formula, symmetry, theory, self-trapping energy E_ST of a hole [eV], depth of the in-gap state of the self-trapped hole [eV]
Mg2ZnO3, I4/mmm, r²SCAN, 0.15, 1.43